Calculations on B2 TiAu with MS0 yield a volume of the unit cell of 34.08 Å³ and a number of formula units Z of 1.